Calculated properties

ZrTiN2 (space group P4/mmm)
functional: r2SCAN meta-GGA
per cent change in a-axis length for a unit-cell volume change of 1 per cent: 0.33
Δc/c (%) per 1% ΔV/V: 0.34

VCoB3 (space group Cmcm)
functional: r2SCAN meta-GGA
per cent change in a-axis length for a unit-cell volume change of 1 per cent: 0.40
per cent change in b-axis length for a unit-cell volume change of 1 per cent: 0.28
Δc/c (%) per 1% ΔV/V: 0.31

3R-TaS$_2$
functional: r²SCAN+rVV10
per cent change in a-axis length for a unit-cell volume change of 1 per cent: 0.11
Δc/c (%) per 1% ΔV/V: 0.77

Cu$_2$O (space group #141)
functional: r2SCAN meta-GGA
per cent change in a-axis length for a unit-cell volume change of 1 per cent: -0.02
Δc/c (%) per 1% ΔV/V: 1.05